Within GFN1-xTB (tight binding), In2GaAlP4 (R3m) is found to have a unit cell volume (hexagonal axes) of 573.1 Å³ and a number of atoms in the cell of 24.

Within r²SCAN, dicalcium ruthenate (Ca₂RuO₄) (Cmce) is found to have a volume of the unit cell (28 atoms) of 350.0 Å³.

Within GGA-PBEsol, V2Ru (P-3m1) is found to have a unit-cell volume of 38.99 Å³, a number of atoms in the cell of 3 and a volume per atom of 13.00 Å³.

Within GGA-PBEsol, the palladium platinum germanide Pd₅PtGe₃ (Amm2) is found to have a unit-cell volume of 267.2 Å³ and a number of atoms in the cell of 18.